First-principles data

- Pt2SnSe6 (C2/m): r2SCAN+rVV10 calculated lowest direct energy gap with spin–orbit effects 1.21 eV